DFT results

Ca2MnSnCl8 in P2/m by r²SCAN+U+rVV10 => magnetic moment 0.00 μB/formula unit
Sc3ReO in Cmcm by r2SCAN (remark: the magnetic order is undecided) => magnetic moment 0.2 μB/formula unit
Hf₁₅Ga₅Sn₄ in Cmcm by r2SCAN => magnetic moment 0.00 μB/formula unit
Ta₄N in P4̄2₁m by r2SCAN => magnetic moment 0.00 μB/formula unit